Q: What does r²SCAN give for tetragonal MnPt₂Rh₅ (space group I4/mmm)?
A: The plasma frequency is 3.88 eV, the Fermi-surface rms average of vF is 2.60 ×10⁵ m/s, the ρλ is 9.39 ×10⁻¹⁶ Ω m², the ωp,min is 3.87 eV, the maximum plasma frequency is 3.90 eV and the ρ0λ along the best axis is 9.37 ×10⁻¹⁶ Ω m².

Q: What does HSE06 + spin-orbit coupling give for electrons in BiCuSe2 (space group Pnma)?
A: The thermoelectric power (TEP) at 300 K with doping of 1e+18 per cubic centimetre is -519 μV/K, the thermoelectric power (TEP) at 300 K with doping of 1e+19 per cubic centimetre is -330 μV/K, the thermoelectric power (TEP) at 300 K with doping of 1e+20 per cubic centimetre is -187 μV/K and the thermoelectric power (TEP) at 300 K with doping of 1e+21 per cubic centimetre is -79 μV/K.

Q: What does r2SCAN+SOC give for CdMgPtSb (space group F-43m)?
A: The formation energy is -0.08 eV/atom.

Task: estimate the r2SCAN+rVV10 result for the trigonal BaMg₂P₂ (10-11) surface (space group P-3m1) (Mg termination above P).
Answer: γ_surf 0.64 J/m2

Q: What does r2SCAN+rVV10 give for monoclinic C₁₁H₈BrHgI₂N₃O (space group C2/m)?
A: The magnitude of the Br quadrupole coupling constant is 551 MHz and the highest Br NQR frequency is 276 MHz.

Task: estimate the r²SCAN result for tetragonal CdPd (space group P4/mmm).
Answer: bulk elastic modulus 129 GPa

Q: What does r²SCAN give for monoclinic Ca₂P₃Pa (space group C2/m)?
A: The electron effective mass for density of states calculations is 0.91 mₑ, the electron effective density of states (Nc) at 300 K is 2.2e+19 cm^-3, the energy of the next conduction band above the lowest one is 0.20 eV, the effective hole mass is 2.2 mₑ, the DOS effective mass m*_DOS (holes) is 4.4 mₑ and the effective density of states in the valence band at 300 K is 2.3e+20 cm^-3.

Task: estimate the r2SCAN+rVV10 with HSE06 band edges result for H in an interstitial position in orthorhombic S₃Sb₂.
Answer: trap level Et − Ev (+1/-1) 1.27 eV and trap depth Ec − Et (+1/-1) 0.56 eV

Q: What does r²SCAN give for a-Si₀.₇₂La₀.₂₈O₁.₃₁N₀.₃₇ (remark: a learned potential made the glass)?
A: The calculated gap with tail states is 3.659 eV.

Task: estimate the r²SCAN result for tetragonal Ca₄MgPd₅ (space group P4/mmm) (remark: metallic, and in good metals electrons carry most of the heat).
Answer: Pugh's ductility index (B/G) 2.77, longitudinal wave velocity 4.08 km/s, transverse wave speed cT 2.01 km/s, average sound velocity 2.26 km/s, Debye temp. 247 K and lower limit of lattice thermal conductivity 0.61 W m⁻¹ K⁻¹

Task: estimate the r²SCAN result for Ba2CaMg3Sn4 (space group P-4m2).
Answer: imaginary part of the dielectric constant due to interband transitions at 0.5 eV 19, imaginary part of the dielectric constant due to interband transitions at 0.75 eV 9.7, imaginary part of the dielectric constant due to interband transitions at 1 eV 6.8, imaginary part of the dielectric constant due to interband transitions at 1.25 eV 6.0, imaginary part of the dielectric constant due to interband transitions at 1.5 eV 11 and imaginary part of the dielectric constant due to interband transitions at 2 eV 17

Q: What does r2SCAN shifted to the HSE06 gap give for monoclinic Cu₂HfS₂Se (space group C2/m)?
A: The calculated onset–gap separation (E_onset − E_gap) is 0.65 eV, the photon energy at which the direct absorption coefficient reaches 10 μm⁻¹ is 2.49 eV, the linear absorption coefficient (direct transitions, 589 nm) is 4.5 per μm and the theoretical maximum power conversion efficiency of a 0.5 μm thick solar cell from direct absorption is 17.4 %.

Q: What does r2SCAN with HSE06 band edges give for Ti on the Zn site in monoclinic B₂O₆TiZn (space group P2₁/c) (remark: further charges may be stable)?
A: The number of unpaired electrons in the +2 charge state is 0.00, the number of unpaired electrons in the +1 charge state is 1 and the number of unpaired electrons in the 0 charge state is 2.

Q: What does r2SCAN+rVV10 give for orthorhombic Ge₂S₃ (space group Pnma) (at 600 K)?
A: The κL,b is 3.7 W m⁻¹ K⁻¹.

Q: What does r²SCAN give for rhombohedral BaF₆Nb (space group R-3m)?
A: The electron effective mass in the ab plane is 7.2 mₑ and the c-axis electron effective mass is 8.5 mₑ.

Task: estimate the r2SCAN + spin-orbit coupling result for electrons in CdO (space group R3m) (remark: The undoped crystal's own electrons and holes change the coefficient by 10 μV/K or more up to 10¹⁸ per cm³ at 300 K, up to 10¹⁸ at 600 K and up to 10¹⁹ at 900 K, and the second set's often at heavier doping and lower temperature too. Those values hang on the gap, and on giving electrons and holes the same relaxation time. r2SCAN usually makes a gap too narrow. HSE06 gives these bands a gap of 1.05 eV).
Answer: thermoelectric power (TEP) at 600 K with doping of 1e+18 per cubic centimetre -113 μV/K and thermoelectric power (TEP) at 600 K with doping of 1e+19 per cubic centimetre -104 μV/K